Task: estimate the r2SCAN result for Hf4SnSi (P4/mcc).
Answer: C_abs/V of a small sphere in water (400–700 nm) 15 μm²/μm³ and C_abs/V of a small sphere in water (700–1350 nm) 5.6 μm²/μm³

Task: estimate the r2SCAN result for Ni2PdSb (Pmmn).
Answer: C_abs/V of a small sphere in water (400–700 nm) 19 μm²/μm³ and C_abs/V of a small sphere in water (700–1350 nm) 7.3 μm²/μm³

Q: What does r2SCAN give for RuIrTe4 (P2/m)?
A: The C_abs/V of a small sphere in water (400–700 nm) is 7.4 μm²/μm³ and the C_abs/V of a small sphere in water (700–1350 nm) is 3.1 μm²/μm³.

Q: What does r2SCAN give for Sc5HfN4 (C2/m)?
A: The C_abs/V of a small sphere in water (400–700 nm) is 29 μm²/μm³ and the C_abs/V of a small sphere in water (700–1350 nm) is 8.7 μm²/μm³.